DFT results

formula, symmetry, system, theory, cleavage energy [J/m2]
tantalum telluride TaTe₃, P2₁/m, "nanosheet, 1 layer", rVV10, 0.5
ThSe₂Cl₂, C2/m, "nanosheet, 3 layers", rVV10, 0.3
palladium tin selenide PdSnSe₃, P2₁/m, "nanosheet, 1 layer", r²SCAN+D3(BJ), 0.4
indium gallium telluride InGa₂Te₃, C2/m, "nanosheet, 1 layer", r²SCAN+D3(BJ), 0.2
PuBr3, Cmcm, "sheet, 2 layers", rVV10, 0.3
tetragonal BiOBr, P4/nmm, "sheet, 1 layer", HSE06+D3, 0.2
GeSeTe, P3m1, "nanosheet, 4 layers", LDA, 0.3
OsOF₃, Cmcm, "nanosheet, 2 layers", rVV10, 0.5